With hybrid DFT (HSE06), we obtain for Fe2Zn13S6Se9 (P1, triclinic) (dopants close together) (remark: doubtful: the reference from which the result counts may be unsound) an interaction energy of the pair (negative for attraction) of -0.010 eV. Calculations on PtNb6B7 (C2/c, monoclinic) (pair in the far arrangement) with hybrid DFT (HSE06) (remark: doubtful: it includes the strain energy of another functional's geometry) yield an interaction energy of the pair (negative for attraction) of 0.002 eV. Calculations on GaAl11Cu6Ir6 (P1, triclinic) (intermediate pair configuration) with PET-MAD-S 1.6 (machine-learned potential) (remark: doubtful: the cells may differ in a second way, such as a distortion that only some of them made, so their differences needn't come from the stated change) yield an interaction energy of the pair (negative for attraction) of -0.222 eV. Calculations on PdCu7Sr8 (Pmm2, orthorhombic) (intermediate pair configuration) with CHGNet 0.3.0 (machine-learned potential) yield an interaction energy of the pair (negative for attraction) of 0.036 eV. Calculations on Zn3Cd4SeS6 (C2, monoclinic) (pair in the far arrangement) with PET-MAD-S 1.6+D3(BJ) (machine-learned potential) yield an interaction energy of the pair (negative for attraction) of -0.020 eV. Calculations on Ag2Rb4As2SeS7 (P1, triclinic) (dopants close together) with AM05 (remark: doubtful: it includes the strain energy of another functional's geometry) yield an interaction energy of the pair (negative for attraction) of -0.010 eV.